| Formula | Symmetry | System | Theory | Result |
|---|---|---|---|---|
| V₃Mn₄Ga | Pmmm | - | PBEsol | average DOS within approximately ±0.2 eV of the Fermi level 0.625 states/eV per atom; spin polarization around the Fermi energy -61.69 %; highest spin moment of any atom 0.895 μB; magnetocrystalline anisotropy energy (positive for an easy axis) -0.002 meV per atom; volumetric magnetocrystalline anisotropy Kmc (positive for easy axis, negative for easy plane) -0.023 MJ/m³; orbital moment m_orb of the most strongly magnetic element 0.019 μB |
| CsLiCeSe₃ | P2₁/m | - | r2SCAN+rVV10 shifted to the HSE06 gap | index of refraction at 27° to the a-axis for a wavelength of 589 nm 2.39; 589 nm refractive index for polarization 46° off the c-axis 3.20; refractive index along the b axis at 589 nm 3.24 |
| La₂Pd₂O₅ | P4₂/m | Cl-for-O substitution, 8k site at (0.2, 0.59, 0.24), growth conditions most favorable to the defect | r2SCAN with HSE06 band edges | defect formation energy of the +1 charge state for EF at the valence band edge 0.99 eV; defect formation energy of the 0 charge state for EF at the valence band edge 3.11 eV; defect formation energy of the -1 charge state for EF at the valence band edge 5.50 eV |
| LaPdGa₆ | P4/mmm | - | r2SCAN | superconducting gap Δ 0.085 meV; λL 51 nm; coherence length in the superconducting state 1300 nm; phonon-enhanced Sommerfeld coefficient 8.0 mJ/(K² mol of formula units); total DOS at the Fermi level (both spins) 0.29 per eV per atom; plasma energy ħω_p 4.7 eV |